Simulation summary

Ti₂RbBr₉ (space group No. 13), O at the Br position, site 2f at 0.5 0.46 0.25
functional: r2SCAN+rVV10 with HSE06 band edges
zero phonon line (electron capture at charge 0): 1.53 eV
relaxation energy (electron capture at charge 0): 0.73 eV
mean phonon energy (electron capture at charge 0): 23 meV
lower bound on the Huang Rhys factor (electron capture at charge 0): 32.3
classical barrier to nonradiative capture (electron capture at charge 0): 0.22 eV
emission peak if radiative (electron capture at charge 0): 0.80 eV